Within r2SCAN, Ni6Co6PuB6 (space group R-3m) is found to have a cell volume V (hexagonal axes) of 558.6 Å³ and a number of atoms in the cell of 57. KTe2 (space group Pmma) was studied in r2SCAN+rVV10, where its cell volume equals 909.6 Å³, its number of atoms in the cell equals 24 and its volume per atom equals 37.90 Å³. Within PBEsol, Cu6PtPd (space group Fm-3m) is found to have a unit-cell volume of 389.8 Å³ and a number of formula units Z of 4. Within r2SCAN, K3CeSb2S8 (space group P21/c) is found to have a cell volume (56 atoms) of 1720 Å³ and a volume per atom of 30.71 Å³. Within PBEsol, AlZnNd (space group P-62m) is found to have a unit cell volume (Z = 3) of 186.3 Å³. Within PBEsol, Zr3Hg (space group Pm-3m) is found to have a unit-cell volume (4 atoms) of 83.88 Å³. Al4Cu2Rh (space group Cmmm) was studied in MS0, where its volume of the unit cell (14 atoms) equals 198.1 Å³. Sc2Ge2Se5 (space group Cm) was studied in PBEsol, where its volume of the conventional unit cell (18 atoms) equals 410.8 Å³ and its volume per atom equals 22.82 Å³. ordered Si0.5Ge0.5O2 (space group I41md) was studied in r2SCAN+rVV10, where its conventional cell volume (24 atoms) equals 203.8 Å³. IrFe2Ba3O9 (space group P63mc) was studied in r2SCAN+U, where its volume of the unit cell (30 atoms) equals 406.5 Å³. Hg2TeSe (space group Pmn21) was studied in rVV10, where its unit-cell volume equals 252.9 Å³, its number of formula units Z equals 2 and its volume per atom equals 31.62 Å³. Within PBE, Zr3TiO6Te2 (space group Pm) is found to have a unit-cell volume of 207.2 Å³ and a number of formula units Z of 1. hexagonal SnMn3 was studied in r2SCAN, where its volume of the unit cell equals 132.0 Å³ and its number of formula units Z equals 2. ordered Sc0.6In0.2Ga0.2N (space group Imm2) was studied in HSE06, where its conventional cell volume equals 225.1 Å³ and its number of atoms in the cell equals 20. Within HSE06, TlAuSc2 (space group P4/mmm) is found to have a volume of the unit cell (4 atoms) of 85.60 Å³. BeSe (beryllium selenide) (space group P-3m1) was studied in r2SCAN+D3(BJ), where its cell volume V (Z = 2) equals 73.06 Å³ and its volume per atom equals 18.26 Å³.